First-principles data

phase III potassium nitrate (11-20) grown on rhombohedral MgAl₂Se₄(0001) was studied in r2SCAN+rVV10, where its work of separation per unit area equals 0.158 J/m2, its d_min (film–substrate) equals 3.13 Å and its interface dipole Δ equals 0.00375 eV. Within HISS, ordered GaP₀.₂₅As₀.₂₅Sb₀.₅ (R3m) is found to have a volume per atom of 24.7 Å³/atom. aurous cyanide (AuCN) (P6mm) was studied in r2SCAN and r2SCAN+rVV10, where its electronic dielectric constant equals 6.27, its ionic contribution to the dielectric constant equals 0.52, its n equals 2.50, its birefringence δ equals 0.010, its below-gap reflectance equals 0.184 and its αe equals 7.39 Å³ per formula unit. Within r²SCAN, the Hf-Pd-Al compound Hf₃Pd₂Al₄ (C2/m) is found to have a ρλ along the worst axis of 23.0 ×10⁻¹⁶ Ω m². CoSi4 (I4/mmm) was studied in r²SCAN, where its heat of formation equals -0.11 eV per atom. I41/amd Sn(110) on Im-3m Fe(110) was studied in r2SCAN+rVV10, where its work of separation per unit area equals 2.58 J/m2, its d_min (film–substrate) equals 2.58 Å and its V_CPD equals -0.503 eV. Al₂Ca₅Si₃O₁₄ (C2/c) was studied in r²SCAN, where its conduction-band effective mass equals 0.56 mₑ. Within r²SCAN, Cu₂NiZrO₄ (copper nickel zirconium oxide) (P2/m) is found to have a lowest Γ-point phonon frequency excluding acoustic modes (imaginary reported as negative) of 45.59 cm-1.